Computed values

At the PET-OMat-S (machine-learned potential) level, Hf3MgN4 (space group Pm-3m) shows a conventional cell volume of 90.96 Å³, a number of formula units Z of 1 and a volume per atom of 11.37 Å³.

According to HSE06, Ag2S3TeTiZn (space group Cm) has a volume of the conventional unit cell (Z = 2) of 384.6 Å³.

At the MACE-MPA-0+D3(BJ) (machine-learned potential) level, LaYAl2O6 (space group P4/mmm) shows a volume of the conventional unit cell of 104.7 Å³ and a number of atoms in the cell of 10.

At the PET-OMAD-S+D3(BJ) (machine-learned potential) level, Rb2ScSbTe4 (space group P2/m) shows a unit-cell volume of 262.2 Å³, a number of atoms in the cell of 8 and a volume per atom of 32.77 Å³.

According to PBE, C15 CaIr2 (space group Fd-3m) has a volume of the conventional unit cell of 435.0 Å³, a number of atoms in the cell of 24 and a volume per atom of 18.13 Å³.

According to rev-vdW-DF2, BaCaLaN2 (space group P2/m) has a unit cell volume of 246.2 Å³, a number of formula units Z of 2 and a volume per atom of 24.62 Å³.

According to r2SCAN, Sc11Pt4Ga9 (space group Cmmm) has a cell volume V (Z = 2) of 889.4 Å³.

According to r2SCAN, Ba3O5Ti (space group Amm2) has a cell volume V of 300.6 Å³, a number of atoms in the cell of 18 and a volume per atom of 16.70 Å³.